Computed values

PBEsol predicts that Al3 In2 N1 Sb4 [R3m, rhombohedral] has a unit cell volume (hexagonal axes) of 817.4 Å³, a number of atoms in the cell of 30 and a volume per atom of 27.25 Å³.
r2SCAN gives Ca2 Co1 Rh1 Sn4 [Amm2, orthorhombic] a unit cell volume of 348.5 Å³, a number of atoms in the cell of 16 and a volume per atom of 21.78 Å³.
r2SCAN predicts that Nb4 Pt3 Rh1 [C2/m, monoclinic] has a cell volume V of 256.2 Å³ and a number of atoms in the cell of 16.
vdW-DF-cx gives Br3 Cs1 Mg1 [P6_3/mmc, hexagonal] a cell volume (Z = 2) of 321.9 Å³.
PBEsol gives B2 C1 Er1 Ni2 [I4/mmm, tetragonal] a volume of the conventional unit cell (12 atoms) of 125.5 Å³.
PBEsol+D3 predicts that NaCl-type RbCl has a volume of the unit cell of 281.9 Å³, a number of formula units Z of 4 and a volume per atom of 35.24 Å³.
r2SCAN gives Ga1 S1 [R3m, rhombohedral] a unit cell volume (hexagonal axes, Z = 6) of 270.6 Å³.
SCAN gives La1 Pd1 Ru1 Y1 [F-43m, cubic] a unit cell volume (Z = 4) of 346.7 Å³.